Computed values

mBJ gives CaO2 (C2/c) (remark: doubtful) a me* of 0.99 m_e.
rev-vdW-DF2 gives TiSb2O6F2 (P-3m1) a me* of 0.40 m_e.
r²SCAN predicts that barium pyroborate (P21/c) has a me* of 0.59 m_e.
rVV10 gives C4HN5 (P21/c) (+1.6% biaxial strain parallel to (010)) a me* of 2.65 m_e.
r²SCAN gives Hg2In3Li3Se8 (P-4) a me* of 0.16 m_e.
PBEsol predicts that Mg3PbSe4 (Pmmm) has a me* of 0.29 m_e.
PBEsol gives NbO6VZn (Cm) ([100] axis strained uniaxially by +2%) a me* of 2.28 m_e.
r2SCAN+D3(BJ)-ATM predicts that Na3S2Se2V (Cmm2) has a me* of 2.97 m_e.
mTASK predicts that BBe2HO3 (R-3c) (-3% biaxial strain parallel to (0001)) (remark: doubtful) has a me* of 3.91 m_e.
PBEsol gives As2CCsK (Cm) (3/3 superlattice) (remark: doubtful) a me* of 1.04 m_e.
r²SCAN gives Ba2O6Os (Fm-3m) a me* of 1.10 m_e.
r2SCAN+rVV10 gives CdNaSb (Pnma) a me* of 0.15 m_e.
r²SCAN gives AgO8PuSc2 (C2/m) a me* of 0.85 m_e.
PBEsol gives PbGeSeO6 (P312) a me* of 0.40 m_e.
r²SCAN predicts that Ge2NaO6Tm (C2/c) has a me* of 0.43 m_e.
HISS predicts that AgK5O2Se (P4/mmm) ([001] axis strained uniaxially by +2%) has a me* of 0.63 m_e.
r2SCAN+U+rVV10 gives Fr2I6LiMo (Fm-3m) a me* of 0.77 m_e.
r²SCAN gives BaMoN3 (C2/m) a me* of 2.50 m_e.
TASK predicts that Ti2Fe3P2 (R3m) (remark: doubtful) has a me* of 2.77 m_e.
r²SCAN gives Ag2Cr3S8Ta (R-3m) a me* of 0.43 m_e.
r2SCAN+rVV10 predicts that KYSiSe4 (P21) has a me* of 1.20 m_e.
r2SCAN+U gives Cr2F2Li3O8P2 (P-1) a me* of 5.40 m_e.
r²SCAN predicts that IrSiTe (P21/c) has a me* of 1.24 m_e.
r2SCAN+rVV10 predicts that C10H18OS4 (P21) has a me* of 7.80 m_e.